Calculated properties

Within r2SCAN+SOC, ZrNb3O6 (R-3, #148) is found to have a valence spin splitting of 0.00 meV, a valence spin splitting coefficient α of 0.00 eV Å, a conduction spin splitting of 0.00 meV and a conduction spin splitting coefficient α of 0.00 eV Å.
Within r2SCAN+SOC, double perovskite La2MgGeO6 is found to have a valence spin splitting of 0.00 meV, a valence spin splitting coefficient α of 0.00 eV Å, a conduction spin splitting of 0.00 meV and a conduction spin splitting coefficient α of 0.00 eV Å.
Within r2SCAN+SOC, Na4VO4(OH) (Pnma, #62) is found to have a valence spin splitting of 0.00 meV, a valence spin splitting coefficient α of 0.00 eV Å, a conduction spin splitting of 0.00 meV and a conduction spin splitting coefficient α of 0.00 eV Å.
BeSnCl4 (Pmn21, #31) was studied in r2SCAN+SOC, where its valence spin splitting equals 17 meV, its conduction spin splitting equals 66 meV and its conduction spin splitting coefficient α equals 0.38 eV Å.
C10H16Br6In2P2 (Pm) was studied in r2SCAN+SOC, where its valence spin splitting equals 17 meV, its valence spin splitting coefficient α equals 0.12 eV Å and its conduction spin splitting equals 3 meV.
Pt2AuS4 (P2/m, #10) was studied in r2SCAN+SOC, where its valence spin splitting equals 0.00 meV, its valence spin splitting coefficient α equals 0.00 eV Å, its conduction spin splitting equals 0.00 meV and its conduction spin splitting coefficient α equals 0.00 eV Å.
CaS2O6 (R3, #146) was studied in r2SCAN+SOC, where its valence spin splitting equals 0.00 meV and its conduction spin splitting equals 0.00 meV.
ordered K0.5Na0.5TlCl2 (P2/m, #10) was studied in r2SCAN+SOC, where its valence spin splitting equals 0.00 meV, its valence spin splitting coefficient α equals 0.00 eV Å, its conduction spin splitting equals 0.00 meV and its conduction spin splitting coefficient α equals 0.00 eV Å.